Simulation summary

ScRh₄PdGa₂ in P4/mmm, no. 123 by r2SCAN+SOC => MAE density 0.46 MJ/m³, magnetocrystalline anisotropy (MCA) 0.066 meV per magnetic atom, magnetization due to electron spin 0.12 T
sodium iodide in Fm-3m, no. 225 by PBEsol => formation energy -1.26 eV atom⁻¹ [lab value: formation enthalpy = -288 kJ/mol (298 K)]
rubidium triborate in P2₁2₁2₁, no. 19 by r2SCAN => stiffness coefficient c44 34.9 GPa, stiffness coefficient c55 17.5 GPa, stiffness coefficient c66 16.5 GPa
MgSc₂HfN₄ in P2/m, no. 10, electrons as charge carriers by HSE06+SOC => thermopower at 900 K for a doping level of 1e+18 cm⁻³ -394 μV/K, thermopower at 900 K for a doping level of 1e+19 cm⁻³ -338 μV/K, thermopower at 900 K for a doping level of 1e+20 cm⁻³ -162 μV/K